Pt2Ag3 (Immm) by SevenNet-l3i5 (machine-learned potential) -> unit cell volume 170.5 Å³, number of atoms in the cell 10, volume per atom 17.05 Å³
ScAl3N4 (Pm-3m) by DFT (r2SCAN) -> cell volume V 73.46 Å³, number of formula units Z 1, volume per atom 9.183 Å³